Computed values

r2SCAN run on hexagonal C6CsGe3Se6Ta12 in No. 189 finished: formation energy = -0.79 eV per atom